Formula & Symmetry & Case & Theory & d$_{max}$ from F to its first coordination shell [Å] & Volume change [%] \\
\hline
SnH$_2$F$_2$ & C2/c & external pressure of 4 GPa & r²SCAN+D3(BJ) & 2.298 & -18.67 \\